{"formula": "Ba₂Cd₆BiSb", "sg": "No. 38", "xc": "PET-OMat-S (machine-learned potential)", "remark": "without LO-TO splitting", "highest optical phonon frequency at Γ [cm-1]": 146}
{"formula": "Mg₄SSeTe₂", "sg": "No. 160", "xc": "PET-OMat-S (machine-learned potential)", "remark": "without LO-TO splitting", "highest optical phonon frequency at Γ [cm-1]": 350}
{"formula": "Na3As-type trirubidium antimonide", "xc": "r2SCAN+rVV10", "remark": "without LO-TO splitting", "highest optical phonon frequency at Γ [cm-1]": 98}
{"formula": "SrMg₂Te₃", "sg": "No. 164", "xc": "PET-OMat-S (machine-learned potential)", "remark": "without LO-TO splitting", "highest optical phonon frequency at Γ [cm-1]": 248}
{"formula": "Cu₆MgO₈", "sg": "No. 225", "xc": "r²SCAN", "remark": "without LO-TO splitting", "highest optical phonon frequency at Γ [cm-1]": 620}
{"formula": "Cu₂SnSiO₆", "sg": "No. 25", "xc": "PET-OMat-S (machine-learned potential)", "remark": "not the ground state; without LO-TO splitting", "highest optical phonon frequency at Γ [cm-1]": 893}
{"formula": "Ca₂Ga₂O₂Se₃", "sg": "No. 164", "xc": "r2SCAN+rVV10", "remark": "without LO-TO splitting", "highest optical phonon frequency at Γ [cm-1]": 756}
{"formula": "Ta₂Pt₃S₈", "sg": "No. 55", "xc": "r²SCAN", "remark": "without LO-TO splitting", "highest optical phonon frequency at Γ [cm-1]": 408}